First-principles data

formula	symmetry	system	functional	result
C26H22N6	No. 2	-	r²SCAN+rVV10	C 2p orbital occupancy per atom 2.8; band center ε_2p − E_VBM of occupied C states -5.01 eV; H 1s orbital occupancy per atom 0.7; band center ε_1s − E_VBM of occupied H states -5.59 eV; N 2p orbital occupancy per atom 3.3; band center ε_2p − E_VBM of occupied N states -4.39 eV
Nb3Au2	I4/mmm	(001) surface, ending in Au over Nb	r2SCAN meta-GGA	surface energy per unit area 1.6 J m-2